Computed values

the monoclinic Mg$_3$Pt$_3$Au$_2$B (20$\bar{3}$) surface (C2/m, #12) was studied in r2SCAN, where its work function equals 4.2 eV.